DFT results

HSE06 predicts that the (010) surface of lithium hydrogen sulfate (P21/c, #14) (top layer LiO, then O, from the bulk band edges) has a surface electron affinity (EA) of 0.5 eV. HSE06 gives the (01-1) surface of KGdMo2O8 (P-1) (ending in O over O and 2 O, from the bulk band edges) a surface electron affinity (EA) of 3.8 eV. HSE06 predicts that the (100) surface of mullite-type Mn2YO5 (top layer O, then O and Y, from the bulk band edges) has a surface electron affinity (EA) of 3.4 eV. HSE06 predicts that the (010) surface of phospham (P212121, #19) (top layer H, then N and N, from the bulk band edges) has a surface electron affinity (EA) of 2.0 eV. HSE06 gives the (11-20) surface of PtBa4O6 (R-3c, #167) (top layer 2 Ba, then 2 O, from the bulk band edges) a surface electron affinity (EA) of 0.1 eV. HSE06 predicts that the (101) surface of InCd2AgSe4 (I-42m, #121) (top layer a half-occupied layer of Ag, then Se, from the bulk band edges) has a surface electron affinity (EA) of 4.9 eV. HSE06 gives the (110) surface of silver orthosilicate (P42/n, #86) (top layer Ag, then O, from the bulk band edges) a surface electron affinity (EA) of 3.4 eV. r2SCAN predicts that the (100) surface of SnHfO4 (Cmmm, #65) (top layer O, then HfSnO2, from the bulk band edges) has a surface electron affinity (EA) of 4.8 eV. HSE06 predicts that the (11-20) surface of AlBiO3 (R3m, #160) (top layer O, then BiAlO, from the bulk band edges) has a surface electron affinity (EA) of 3.0 eV. r2SCAN gives the (100) surface of Mo2Zn3O9 (P21/m, #11) (top layer 2 O, then O, Zn and Mo, from the bulk band edges) a surface electron affinity (EA) of 4.0 eV. r2SCAN predicts that the (001) surface of tetragonal lanthanum oxychloride (top layer Cl, then La, from the bulk band edges) has a surface electron affinity (EA) of 2.9 eV. HISS gives the (010) surface of CdSiN2 (Pna21, #33) (16.7 Å thick) a surface electron affinity (EA) of 3.2 eV. r2SCAN gives the (001) surface of K2HgCl4·H2O (Pbam, #55) (top layer K2Cl2, then 2 H, from the bulk band edges) a surface electron affinity (EA) of 2.8 eV. r2SCAN gives the (110) surface of NiIn2S4 (Imma) (ending in half a plane of In over S, from the bulk band edges) a surface electron affinity (EA) of 4.2 eV. HSE06 predicts that the (0001) surface of BeO (P63/m) (ending in BeO over BeO, from the bulk band edges) has a surface electron affinity (EA) of 0.2 eV. Experimentally, BeO (P63mc) has a surface electron affinity of 1.5 eV. r2SCAN predicts that the (201) surface of Sr2BN2Cl (Pnma, #62) (top layer Cl, then Sr, from the bulk band edges) has a surface electron affinity (EA) of 0.5 eV. r2SCAN+U gives the (010) surface of TaMoO4 (Cmmm) (ending in O over TaMoO2, from the bulk band edges) a surface electron affinity (EA) of 4.2 eV. HSE06 gives the (010) surface of BaCr2P4O14 (P-1, #2) (top layer a half-occupied layer of Ba, then O, from the bulk band edges) a surface electron affinity (EA) of 2.2 eV. HSE06 predicts that the (10-11) surface of ScGaB2O6 (R-3, #148) (top layer a half-occupied layer of Ga, then O, from the bulk band edges) has a surface electron affinity (EA) of 3.0 eV. r2SCAN predicts that the (10-14) surface of AgBiS2 (R-3m) (ending in AgBiS2 over AgBiS2, from the bulk band edges) has a surface electron affinity (EA) of 3.7 eV. r2SCAN+rVV10 predicts that the (100) surface of GeSeS (P21/c, #14) (top layer SeS, then Ge, from the bulk band edges) has a surface electron affinity (EA) of 4.2 eV. r2SCAN predicts that the (11-1) surface of HfGe2O6 (C2/c, #15) (top layer O, then Ge, from the bulk band edges) has a surface electron affinity (EA) of 3.9 eV. HSE06 predicts that the (114) surface of In3AgP2Te2 (P-4m2, #115) (top layer In, then PTe, from the bulk band edges) has a surface electron affinity (EA) of 4.5 eV. HSE06 predicts that the (10-12) surface of CuGdO2 (P63/mmc, #194) (top layer a half-occupied layer of O, then a half-occupied layer of O and CuO, from the bulk band edges) has a surface electron affinity (EA) of 1.7 eV. MGGAC gives the (110) surface of Ga2PBi (I-42d, #122) (6.2 Å thick) a surface electron affinity (EA) of 4.7 eV. PBEsol predicts that the (100) surface of Sn2Si5 (C2/m, #12) (film thickness: 16.4 Å, termination: H) has a surface electron affinity (EA) of 4.1 eV. LDA gives an atomically thin sheet of tin monoselenide an electron affinity (EA) of 3.7 eV. HSE06 gives the (11-20) surface of InKSbH (R3m, #160) (13.6 Å thick) a surface electron affinity (EA) of 2.6 eV. HSE06 gives the (110) surface of ZnNa2S2 (Ibam, #72) (top layer Na, then S, from the bulk band edges) a surface electron affinity (EA) of 0.8 eV. r2SCAN gives the (011) surface of BaNpO2(PO4)·H2O (P21/c, #14) (top layer H (out of OH), then O (out of OH), NpO2 (out of NpO2H), O, H (out of NpO2H), H, H (out of OH), O (out of OH) and P, from the bulk band edges) a surface electron affinity (EA) of 3.0 eV.